First-principles data

PW91 gives zinc-blende GaSb (F-43m) a volume of the conventional unit cell of 239.9 Å³, a number of atoms in the cell of 8 and a volume per atom of 29.98 Å³. TM gives AlB2-type ScB2 (P6/mmm) a volume of the conventional unit cell (3 atoms) of 29.79 Å³. hybrid DFT (HSE06) gives KGaSe3 (Cmc21) a volume of the conventional unit cell (20 atoms) of 551.0 Å³. DFT (r2SCAN) gives TbCuSb2 (P4/nmm) a volume of the conventional unit cell (Z = 2) of 182.7 Å³ and a volume per atom of 22.84 Å³.